Computed values

the intermetallic Fe5Ga2Al (100) surface [I4/mmm] was studied in the study of adsorption in BEEF-vdW (on RPBE's structures), where its spread of the adsorption energy of COOH over BEEF-vdW's ensemble equals 0.21 eV, its spread of the adsorption energy of COOH less that of HCOO over BEEF-vdW's ensemble equals 0.22 eV and its spread of the adsorption energy of HCOO over BEEF-vdW's ensemble equals 0.28 eV.